CrAsSe in P213 by r2SCAN → convex hull distance ΔE_hull 39 meV/atom, E_coh 3.48 eV/atom, crystal density 5.95 g/cm3
Na2PrHoSe4 in P2/m by r2SCAN+rVV10 (remark: 4f levels left out) → convex hull distance ΔE_hull 9 meV/atom, crystal density 5.32 g/cm3
Ba(OH)At in Pnma by r2SCAN+rVV10 → convex hull distance ΔE_hull 0.0 meV/atom, crystal density 5.84 g/cm3, energy of formation including the spin-orbit interaction -1.939 eV/atom
MgMnCm2O6 in P21/c by r2SCAN+U → convex hull distance ΔE_hull 0.0 meV/atom, crystal density 9.74 g/cm3, total magnetic moment 0.00 μB per formula unit, energy of formation including the spin-orbit interaction -3.055 eV/atom
HgZnS2 in Pmn21 by r2SCAN → convex hull distance ΔE_hull 39 meV/atom, E_coh 2.53 eV/atom, crystal density 6.08 g/cm3, energy of formation including the spin-orbit interaction -0.580 eV/atom
RbWOBr4 in C2/m by r2SCAN+U+rVV10 → convex hull distance ΔE_hull 15 meV/atom, crystal density 5.23 g/cm3
GaSnCl3 in R-3 by r2SCAN+rVV10 → convex hull distance ΔE_hull 109 meV/atom, E_coh 3.10 eV/atom, crystal density 3.50 g/cm3, energy of formation including the spin-orbit interaction -1.006 eV/atom
C24H16Cl4I2N4O4Ru2 in P-1 by r2SCAN+rVV10 → convex hull distance ΔE_hull 210 meV/atom, E_coh 5.15 eV/atom, crystal density 2.29 g/cm3, energy of formation including the spin-orbit interaction -0.247 eV/atom
K2PbUS4 in P2/m by r2SCAN+rVV10 → convex hull distance ΔE_hull 0.0 meV/atom, E_coh 4.39 eV/atom, crystal density 4.95 g/cm3, energy of formation including the spin-orbit interaction -1.449 eV/atom
CuCoSiS4 in Imma by r2SCAN → convex hull distance ΔE_hull 0.0 meV/atom, E_coh 4.21 eV/atom, crystal density 4.25 g/cm3
C18H12CuKN2O2 in P-1 by r2SCAN+rVV10 → convex hull distance ΔE_hull 196 meV/atom, E_coh 5.34 eV/atom, crystal density 1.78 g/cm3
K2MnGeTe4 in I-42m by r2SCAN+rVV10 → convex hull distance ΔE_hull 0.0 meV/atom, E_coh 3.15 eV/atom, crystal density 4.64 g/cm3, energy of formation including the spin-orbit interaction -0.727 eV/atom
Li4CoF7 in Imm2 by r2SCAN+U → convex hull distance ΔE_hull 42 meV/atom, crystal density 2.61 g/cm3
Sn3TeS8 in R-3m by r2SCAN+rVV10 → convex hull distance ΔE_hull 34 meV/atom, E_coh 3.48 eV/atom, crystal density 4.32 g/cm3, energy of formation including the spin-orbit interaction -0.349 eV/atom
Ba2NpN3 in Cmme by r2SCAN → convex hull distance ΔE_hull 11 meV/atom, E_coh 4.93 eV/atom, crystal density 7.36 g/cm3, energy of formation including the spin-orbit interaction -1.149 eV/atom
RuAsSe in P21/c by r2SCAN → convex hull distance ΔE_hull 60 meV/atom, E_coh 4.38 eV/atom, crystal density 7.99 g/cm3 [observed: density 8.11 g/cm³ (arsenopyrite type, 298 K, X-ray density)]